Calculated properties

Crystal; Space group; Functional; Remark; Net moment [μB/formula unit]
GdCuPb; P63/mmc; PBE; other calculations of this phase find no net moment; 7.09
RbMg8Se8Br; Amm2, #38; r2SCANh; -; 0.00
GdTaC2; R-3m, #166; r2SCAN; -; 0.00
Gd3TlC; Pm-3m, #221; r2SCAN; -; 0.00